Calculated properties

CaMg8Rh4 [I4/mmm] by r²SCAN -> λ_dip (reflectance) 420 nm, R_min at the reflectivity dip 44 %
BaGa2GeTe5 [Pc] by r²SCAN -> magnetic moment 0.0 μB per atom
Sc5TaIr6 [Immm] by r²SCAN -> partial DOS of Sc 3d states at EF per eV and Sc atom 0.21, partial DOS of Ta 5d states at EF per eV and Ta atom 0.41, partial DOS of Ir 5d states at EF per eV and Ir atom 0.20
MgNiCoF6 [P-31c], at 300 K by r2SCAN+U -> lattice thermal conductivity 8.2 W/(m K), κL (isotopically pure) 8.3 W/(m K), lattice thermal conductivity κL for 100 nm grains 5.8 W/(m K), thermal diffusivity due to phonons 2.6 mm²/s, ρc_v 3.14 MJ/(m³ K), heat-capacity-weighted anharmonic phonon linewidth as a percentage of frequency 1.5